DFT results

Compound; Space group; Functional; Vibrational entropy (50 K) [J/(mol K)]; Vibrational entropy (100 K) [J/(mol K)]; Vibrational entropy (200 K) [J/(mol K)]; Vibrational entropy (298 K) [J/(mol K)]; Vibrational entropy (600 K) [J/(mol K)]; Vibrational entropy (1000 K) [J/(mol K)]
CrPSeS3; C2/m; r2SCAN+rVV10; 13.8; 45.6; 108.0; 156.0; 252.0; 326.4
CsCl-type RhZn; -; DFT (r2SCAN); 5.4; 20.4; 47.0; 65.2; 99.0; 124.2
GaPSeS3; P1; DFT (r2SCAN); 21.0; 58.8; 123.6; 172.2; 268.2; 343.2
trivanadium tetrasulfide (V3S4); P6_3/m; DFT (r2SCAN); 9.1; 39.9; 112.0; 169.4; 282.8; 370.3
Ca3IrO6; P21/c; DFT (r2SCAN); 12; 49; 133; 205; 357; 479
perovskite sodium zinc fluoride (NaZnF3); -; DFT (r2SCAN); 9.0; 35.5; 90.0; 131.5; 213.0; 275.5
A15 Ta3Sb; -; DFT (r2SCAN); 14.0; 50.4; 107.6; 145.2; 213.2; 264.0
La2MgZnS5; Cmc2_1; DFT (r2SCAN); 24.3; 86.4; 198.0; 277.2; 427.5; 540.9